- rubidium strontium protactinium selenide Rb3Sr2PaSe6 (C2/m, No. 12): r²SCAN+rVV10 hole mass (along a) 1.9 m_e, hole mass (along b) 2.4 m_e, hole mass (normal to the ab plane) 10 m_e
- scandium zirconium fluoride Sc2ZrF11 (Ibam, No. 72): DFT (r2SCAN) hole mass (along a) 3.8 m_e, hole mass (along c) 4.3 m_e, hole mass (along b) 5.1 m_e
- zirconium tantalum oxide ZrTaO4 (I4_1md, No. 109): DFT (r2SCAN) hole mass (in the ab plane) 2.4 m_e, hole mass (along c) 1.6 m_e
- Y2Ag3SbSe6 (C2/m, No. 12): DFT (r2SCAN) hole mass (along b) 0.20 m_e, hole mass (at 5° from c) 0.25 m_e, hole mass (at 5° from the normal to the bc plane) 3.8 m_e
- potassium promethium samarium telluride K2PmSmTe4 (P2/m, No. 10): r²SCAN+rVV10 hole mass (along b) 0.38 m_e, hole mass (along a) 0.38 m_e, hole mass (normal to the ab plane) 2.0 m_e
- iron ruthenium oxide FeRuO4 (P2_1/c, No. 14): r²SCAN+U hole mass (at 10° from a) 0.84 m_e, hole mass (along b) 1.2 m_e, hole mass (at 10° from the normal to the ab plane) 1.8 m_e